DFT results

1. cadmium metastannate (R32, no. 155): PBE conventional cell volume (hexagonal axes, 30 atoms) 404.7 Å³
2. CuNbHf (P4/nmm, no. 129): mBEEF conventional cell volume 100.1 Å³, number of atoms in the cell 6, volume per atom 16.69 Å³